Calculated properties

When ordered SrHf$_{0.75}$Zr$_{0.25}$O$_{3}$ (space group #2) is calculated with r²SCAN, the elastic constant (C45) is -0.1 GPa, the elastic constant (C46) is 0.1 GPa and the elastic constant (C56) is 0.2 GPa. We ran r²SCAN+rVV10 on Ba3Bi2S7 (space group C2/m) and found that its bulk over shear modulus is 1.79, its longitudinal sound speed is 3.54 km/s, its transverse sound speed is 2.00 km/s, its mean sound speed is 2.22 km/s, its Debye temperature is 216 K and its minimum lattice thermal conductivity is 0.45 W/(m K). When ThPu2N4 (space group Cmcm) is calculated with HSE, the calculated band gap is 0.00 eV. We ran r²SCAN on the (110) B2 RhAl surface (top layer RhAl, then RhAl) and found that its surface energy is 1.98 J/m2. We ran HSE on CrMo2Ru6Si3 (space group Immm) (remark: doubtful: the cell isn't fully relaxed) and found that its volume is 13.4 Å³/atom. When Ca6 Mn1 P5 (space group #193) is calculated with r²SCAN+rVV10, the nearest neighbours (Mn–P) is 2.23 Å and the nearest neighbours (Ca–P) is 2.84 Å. When Al2 Au1 Ti1 (space group #123) is calculated with PET-OMat-S (machine-learned potential), the shear modulus (Hill average) is 62.57 GPa, the Young's modulus (Hill average) is 160.2 GPa, the elastic constant C11 is 195.8 GPa, the elastic constant C12 is 86.52 GPa, the elastic constant C13 is 86.43 GPa and the elastic constant C33 is 182.6 GPa. We ran r²SCAN+rVV10 on As2 Ba1 Ge1 (space group #122) and found that its energy of formation is -0.72 eV/atom. When Cl4 Cs2 Ir1 O2 (space group #139) is calculated with r²SCAN+rVV10, the magnetisation is 0.048 T. We ran r²SCAN on U6Fe16Si7 (space group Fm-3m) and found that its nearest neighbours (Fe–Si) is 2.43 Å and its nearest neighbours (U–Fe) is 2.82 Å. When Mg1 Rh4 Se8 (space group #216) is calculated with r²SCAN, the plasma frequency is 1.60 eV, the rms Fermi velocity is 1.43 ×10⁵ m/s and the resistivity times mean free path is 29.1 ×10⁻¹⁶ Ω m². We ran GGA-PBEsol on P1 V1 (space group #63) and found that its lowest optical phonon at the zone centre (negative if imaginary) is 182.3 cm⁻¹.